DFT results

sX-LDA run on HfZrPtSe6 (#156), under biaxial strain of +1% in the (0001) plane finished: V/N = 23 Å^3/atom
r2SCAN run on YAu4Bi (#191) finished: reflectivity at 450 nm = 61 %, reflectivity at 550 nm = 73 %, reflectivity at 633 nm = 75 %, reflectivity at 650 nm = 75 %
optB88-vdW run on Sc3InN4 (Pmmm) finished: calculated band-gap energy = 0.8 eV
r2SCAN+rVV10 run on LiH(100) grown on BaS(100) finished: ideal work of separation = 0.39 J/m^2, d_min (film–substrate) = 2.46 Å, interface dipole Δ = 0.33 eV
r2SCAN + SOC run on FrFe2S3 (#63) finished: mL(Fe) with the spin axis along [1 0.54 0] = 0.033 μB, mL(Fe) with the spin axis along [−0.79 1 0] = 0.033 μB
r2SCAN run on scandium monoxide (#59) finished: reflectivity at 450 nm = 15 %, reflectivity at 550 nm = 20 %, reflectivity at 633 nm = 33 %, reflectivity at 650 nm = 36 %
r2SCAN+rVV10 with HSE06 band edges run on bismuth disulfide (#12), As_S center, Wyckoff 4i, x = 0.42, y = 0, z = 0.47, growth conditions giving the defect its lowest formation energy finished: E_form at the VBM (q = +3) = -0.10 eV, E_form at the VBM (q = +2) = 0.54 eV, E_form at the VBM (q = +1) = 0.85 eV, E_form at the VBM (q = 0) = 1.54 eV, E_form at the VBM (q = -1) = 1.91 eV
r2SCAN run on (20-1) Ca4Y2Mn3Al9 surface (#12) finished: E_surf = 1.2 J/m^2
r2SCAN+U run on MnAlCrO4 (Imma) finished: effective density of states at the valence band edge at 300 K = 3.7e+19 cm^-3, splitting between the top valence band and the next same-spin band = 0.02 eV, depth of the opposite-spin valence-band top below the VBM = 0.56 eV
r2SCAN run on Hf2Zr2O (P4/mmm) finished: ΔHf = -1.1 eV per atom
r2SCAN run on Mn4Al3 (#12) finished: one-dimensional rms displacement of Mn atoms at 298 K = 0.080 Å, one-dimensional rms displacement of Al atoms at 298 K = 0.082 Å
r2SCAN+rVV10 run on MgScInSe3 (Cmcm) finished: modulus of the scandium nuclear quadrupole coupling e²Qq/h = 15.4 MHz, max. NQR freq. (Sc) = 3.31 MHz, indium electric field gradient (Vzz) = -2.99 ×10²¹ V/m², In-site field-gradient asymmetry parameter = 0.07, modulus of the indium nuclear quadrupole coupling e²Qq/h = 55.8 MHz, max. NQR freq. (In) = 9.30 MHz
r2SCAN+rVV10 run on K2PbHgI4 (#12) finished: closest Pb–I contact distance = 3.18 Å, closest K–I contact distance = 3.46 Å, closest K–Hg contact distance = 3.78 Å
r2SCAN run on 2H-gold finished: stiffness coefficient c11 = 199 GPa, stiffness coefficient c12 = 150 GPa, stiffness coefficient c13 = 123 GPa, stiffness coefficient c33 = 191 GPa, stiffness coefficient c44 = 17.0 GPa
r2SCAN run on Mn2CoRhAs2 (Pm) finished: manganese 3d density of states at the Fermi energy per eV per manganese atom = 0.42, cobalt 3d density of states at the Fermi energy per eV per cobalt atom = 0.70, rhodium 4d density of states at the Fermi energy per eV per rhodium atom = 0.52, arsenic 4s density of states at the Fermi energy per eV per arsenic atom = 0.023, arsenic 4p density of states at the Fermi energy per eV per arsenic atom = 0.23
r2SCAN run on CsCrO3Cl (Pnma) finished: O 2p orbital occupancy per atom = 4.6, occupied O 2p band centre relative to the VBM = -1.81 eV
r2SCAN run on (11-20) Nb6Tc7Al surface (#148) finished: E_surf = 2.9 J/m^2
r2SCAN run on Nb2PtAu (#139) finished: Nb 4d orbital occupancy per atom = 4.3, barycentre of the filled part of the Nb 4d band referenced to the Fermi energy = -2.48 eV, Pt 5d orbital occupancy per atom = 8.9, barycentre of the filled part of the Pt 5d band referenced to the Fermi energy = -3.97 eV, Au 5d orbital occupancy per atom = 9.4, barycentre of the filled part of the Au 5d band referenced to the Fermi energy = -5.72 eV
r2SCAN run on pyrite-type MgSe2 (#205) (remark: without LO-TO splitting) finished: highest optical phonon frequency at Γ = 273 cm⁻¹
r2SCAN with hybrid band edges run on amorphous Al2Mg2O5 on 4H-SiC (remark: a learned potential made the glass; this method failed a lab check: barrier for electrons) finished: conduction band discontinuity (Al2Mg2O5 relative to 4H-SiC) = 0.59 eV
r2SCAN run on HfTaAl2 (#123) finished: ħω_p = 6.00 eV, r.m.s. Fermi speed = 6.93 ×10⁵ m/s, ρ0λ product = 9.81 ×10⁻¹⁶ Ω m², minimum plasma energy ħω_p = 5.94 eV, maximum plasma energy ħω_p = 6.04 eV, ρ × λ (best axis) = 9.45 ×10⁻¹⁶ Ω m²
r2SCAN run on Lu2Mo3O12 (Pbcn), (100) surface finished: E_surf = 0.4 J/m^2
r2SCAN+rVV10 run on CsPuSeS (#160) finished: DOS effective mass md* of the conduction band = 14 m0, effective conduction band density of states (300 K) = 1.3e+21 cm^-3, energy separation to the next conduction band of the same spin = 0.07 eV, E_CBM(opposite spin) − E_CBM = 0.93 eV, valence-band hole effective mass = 0.70 m0, valence band DOS mass = 1.0 m0
r2SCAN+rVV10 run on In2Nb3Se4S2 (P-6m2) finished: density of states at the Fermi level = 0.31 per eV per atom
r2SCAN+rVV10 run on K2MgNpSe4 (#10) finished: hull distance = 13 meV/atom, E_coh = 4.00 eV per atom, mass per unit volume = 4.93 g cm⁻³, formation energy per atom including spin-orbit coupling = -1.577 eV per atom
r2SCAN+rVV10 run on Y3BiSe6 (#11) finished: closest Y–Se contact distance = 2.79 Å, closest Bi–Se contact distance = 2.88 Å
r2SCAN run on Co3Ni8 (#12) finished: total magnetic moment per atom = 1.0 μB per atom
r2SCAN run on cubic magnesium stannide, for T = 300 K finished: median mean free path Λ of thermal energy carriers = 32 nm, median group velocity vg of the heat carriers = 2.4 km s⁻¹, median phonon lifetime (heat-carrying modes) = 14 ps
r2SCAN's bands fitted to HSE06's (with spin-orbit coupling) run on rhombohedral silver bismuth selenide (#166) finished: HSE06 band gap of the underlying bands, including spin–orbit coupling = 0.41 eV
r2SCAN run on La6InBi (#123) finished: product of resistivity and electron mean free path along the least favourable axis = 18.0 ×10⁻¹⁶ Ω m², spin polarization P of the electric current = 12 %
r2SCAN run on YPd4Al8 (#139) finished: ħω_p = 4.65 eV, r.m.s. Fermi speed = 7.30 ×10⁵ m/s, ρ0λ product = 17.8 ×10⁻¹⁶ Ω m², minimum plasma energy ħω_p = 4.36 eV, maximum plasma energy ħω_p = 4.79 eV, ρ × λ (best axis) = 17.5 ×10⁻¹⁶ Ω m²
r2SCAN + SOC run on CsCl-type ScIr, mobile holes (h⁺) (remark: The undoped crystal's own electrons and holes change the coefficient by 10 μV/K or more up to 10²⁰ per cm³ at 300 K, up to 10²¹ at 600 K and up to 10²¹ at 900 K, and the second set's often at heavier doping and lower temperature too. Those values, of which some even have their sign reversed, hang on the overlap, and on giving electrons and holes the same relaxation time. HSE06 gives these bands no gap) finished: Seebeck coefficient α for a doping density of 1e+18/cm³ at 600 K = 0 uV/K, Seebeck coefficient α for a doping density of 1e+19/cm³ at 600 K = 1 uV/K, Seebeck coefficient α for a doping density of 1e+20/cm³ at 600 K = 4 uV/K, Seebeck coefficient α for a doping density of 1e+21/cm³ at 600 K = 22 uV/K